Crystal  Space group  Case  experiment  Method  Remark  Result
cubic Tb₃Cu₃Sb₄ (terbium copper antimonide)  No. 220  Te on the Sb site (Te_Sb)  -  r²SCAN with HSE06 band edges  further charges may be stable; 4f levels left out  ε(1+/0) − E_v 0.57 eV; E_c − ε(1+/0) 0.01 eV
tetragonal AgCuHgSiSe₄  No. 82  vacancy on the Ag sublattice (V_Ag)  -  r²SCAN with HSE06 band edges  -  ε(0/1-) − E_v 0.04 eV; E_c − ε(0/1-) 0.81 eV
CaV2O6  C2/m  La on Ca's site  -  HSE  -  ε(1+/0) − E_v 3.66 eV; E_c − ε(1+/0) 0.85 eV
trirutile-type MgTa₂O₆  -  antisite Ta on the Mg sublattice (Ta_Mg)  -  r²SCAN with HSE06 band edges  further charges may be stable  ε(3+/2+) − E_v 3.58 eV; E_c − ε(3+/2+) 0.83 eV
rhombohedral DyOF  -  H in an interstitial position (Hᵢ)  -  HSE  4f levels left out  ε(1+/1-) − E_v 3.90 eV; E_c − ε(1+/1-) 2.76 eV
monoclinic AgAuO₂ (silver gold oxide)  No. 14  C on the O site (C_O)  -  HSE  further charges may be stable  ε(0/1-) − E_v 1.32 eV; E_c − ε(0/1-) 0.49 eV
theta-Al2O3  C2/m  interstitial O  -  DD-RSH-CAM  further charges may be stable  ε(0/1-) − E_v 4.81 eV; E_c − ε(0/1-) 3.89 eV; ε(1-/2-) − E_v 4.91 eV; E_c − ε(1-/2-) 3.78 eV
bixbyite Sc₂O₃  -  vacancy on the Sc sublattice adjacent to Al on the Sc site (V_Sc–Al_Sc)  -  PBE0  -  ε(0/3-) − E_v 2.35 eV
cubic InAl₃P₄ (indium aluminum phosphide)  No. 215  Mg on the In site (Mg_In)  -  HSE  -  ε(0/1-) − E_v 0.14 eV; E_c − ε(0/1-) 2.27 eV
glassy SiN₁.₃₃₃  -  Co in an interstitial position (Coᵢ), mean over sites  -  HSE  this method failed its lab check in oxides; a learned potential made the glass; often metastable; the carrier often lies away from the defect  ε(3+/2+) − E_v -0.25 eV; E_c − ε(3+/2+) 4.46 eV
wurtzite GaN  P63mc  interstitial Mg  -  DD-RSH-CAM  further charges may be stable  ε(2+/1+) − E_v 3.52 eV; E_c − ε(2+/1+) 0.11 eV; ε(1+/0) − E_v 3.60 eV; E_c − ε(1+/0) 0.03 eV
wurtzite MgTe  -  native Mg interstitial (Mgᵢ)  -  r²SCAN+rVV10 with HSE06 band edges  -  ε(2+/1+) − E_v 2.08 eV; E_c − ε(2+/1+) 1.29 eV; ε(1+/0) − E_v 2.68 eV; E_c − ε(1+/0) 0.70 eV
Ba2MgGa2P4  C2/m  C on P's site, site 4i at 0.21 0 0.18  -  HSE  -  ε(1+/1-) − E_v 0.54 eV; E_c − ε(1+/1-) 0.37 eV
tetragonal AgGaGeS₄  No. 82  antisite Ag on the Ga sublattice (Ag_Ga)  -  r²SCAN with HSE06 band edges  -  ε(1-/2-) − E_v 1.61 eV; E_c − ε(1-/2-) 1.46 eV
wurtzite ZnO  -  Cu on the Zn site (Cu_Zn)  ZnO (P63mc): defect level below the conduction band 0.17 eV (for Cu, acceptor, admittance spectroscopy and photoluminescence), defect level below the conduction band 0.2 eV (for Cu, acceptor, 0/- level, Cu on Zn site, approximate)  PBE0  at or just beyond a band edge in HSE06  ε(0/1-) − E_v 3.16 eV; E_c − ε(0/1-) 0.05 eV
orthorhombic LiNb₃O₈ (lithium niobium oxide)  No. 63  antisite Nb on the Li sublattice (Nb_Li)  -  HSE  -  ε(4+/3+) − E_v 2.87 eV; E_c − ε(4+/3+) 1.28 eV